First-principles data

We ran r²SCAN with HSE06 band edges on a selenium self-interstitial (Se_{i}) in chalcopyrite silver gallium selenide and found that its number of unpaired spins in charge state +1 is 1 and its number of unpaired spins in charge state 0 is 0.00.